With HSE06, we obtain for Hg3Pt2Sr in P6/mmm, #191 a lowest zone-center optical phonon frequency (negative if imaginary) of 28.61 cm^-1.
Calculations on BrCaNSr in R-3m, #166 (in the unit cell of SrCaNI) with r²SCAN yield a lowest zone-center optical phonon frequency (negative if imaginary) of 36.21 cm^-1.
With PET-MAD-S 1.6 (machine-learned potential), we obtain for Ag2Al4CuIr in P3m1, #156 (+1.6% strain along the [11-20] axis, no transverse cell relaxation) a lowest zone-center optical phonon frequency (negative if imaginary) of 40.30 cm^-1.
With PET-OMat-S (machine-learned potential), we obtain for Mg2SSe4Zn3 in R3m, #160 a lowest zone-center optical phonon frequency (negative if imaginary) of 35.89 cm^-1.
Calculations on PdPt2Sc2Zr in C2/c, #15 with r²SCAN yield a lowest zone-center optical phonon frequency (negative if imaginary) of -53.84 cm^-1.
Calculations on C3Ge2PbSi4 in Cm, #8 with PET-OMAD-S (machine-learned potential) yield a lowest zone-center optical phonon frequency (negative if imaginary) of 73.82 cm^-1.
With GGA-PBEsol, we obtain for CrIr3 in Pm-3m, #221 ((110) biaxial strain, ε = -0.75%) a lowest zone-center optical phonon frequency (negative if imaginary) of 125.4 cm^-1.
Calculations on Ag2Ge2LaSr in P-3m1, #164 with SevenNet-0 (machine-learned potential) yield a lowest zone-center optical phonon frequency (negative if imaginary) of 42.20 cm^-1.
Calculations on B2 AlPd in Pm-3m, #221 (sheared by +3.38% between the [110] and [001] axes) with HSEsol yield a lowest zone-center optical phonon frequency (negative if imaginary) of 216.7 cm^-1.
With r²SCAN, we obtain for BeCd4Te5 in R3m, #160 (ε_[0001] = +2%, uniaxial) a lowest zone-center optical phonon frequency (negative if imaginary) of 22.33 cm^-1.
Calculations on Mo2O6TiV in R3, #146 ((0001) biaxial strain, ε = +1.2%) with r²SCAN (remark: doubtful) yield a lowest zone-center optical phonon frequency (negative if imaginary) of 103.2 cm^-1.
With GGA-PBEsol, we obtain for MgNi2ScY in I-4m2, #119 (in the unit cell of MgYScPt2) a lowest zone-center optical phonon frequency (negative if imaginary) of 68.62 cm^-1.